Formula, Space group, Theory, Result
AlCo7, "Fm-3m, #225", PET-OMat-S (machine-learned potential), unit-cell volume (32 atoms) 354.1 Å³; volume per atom 11.07 Å³
beryllium hexaaluminate, "P21/c, #14", "PET-MAD (a learned potential that was trained on r2SCAN), at its own relaxed structure and not DFT's", unit-cell volume (136 atoms) 1178 Å³
O13P2V4, "P1, #1", r2SCAN+U, cell volume V 201.2 Å³; number of atoms in the cell 19
La3LuSc2O9, P3m1, PBEsol, unit cell volume 205.7 Å³; number of atoms in the cell 15; volume per atom 13.71 Å³
Ba2FeO4, P21/c, r²SCAN, cell volume V 472.6 Å³; number of formula units Z 4; volume per atom 16.88 Å³
GaIn3Sb4, "I-42m, #121", r²SCAN, cell volume (16 atoms) 537.0 Å³; volume per atom 33.56 Å³
AgAsMn3, "P-4m2, #115", MS1, cell volume (Z = 1) 103.1 Å³
C16 NiZr2, "I4/mcm, #140", r2SCAN+rVV10, unit cell volume 217.4 Å³; number of atoms in the cell 12
Cl3HRb4, "P4/mmm, #123", PBE, unit cell volume (8 atoms) 284.9 Å³
TaCuAl, I4mm, PET-OMAD-S (machine-learned potential), volume of the unit cell (6 atoms) 86.70 Å³
AlOSc3, "Pm-3m, #221", r2SCAN-L, unit cell volume (Z = 1) 83.19 Å³
CaO8SrW2, "I-4, #82", PBE, conventional cell volume 343.2 Å³; number of formula units Z 2; volume per atom 14.30 Å³